DFT results

LDA predicts that Cu₃O₄ (Fd3̄m, #227) has a computed band gap of 0.00 eV. In experiments on unstrained BaSe (Fm-3m), the band gap is 3.7 eV. PBEsol predicts that NaCl-type BaSe (-0.5% (001) biaxial strain) has a computed band gap of 1.80 eV. HSEsol gives Ca₄AsBr₅ (C2/m, #12) a computed band gap of 2.62 eV. r2SCAN+rVV10 gives AlSiSe (R3̄m, #166) a computed band gap of 1.39 eV.